Calculated properties

r²SCAN+rVV10 predicts that Ba2MgPd4Bi3 (No. 115) has a wavelength of the dip in reflectivity of 480 nm and a reflectance at the dip of 33 %.

DFT-r2SCAN predicts that ScHf2N2 (No. 71) has a wavelength of the dip in reflectivity of 580 nm and a reflectance at the dip of 40 %.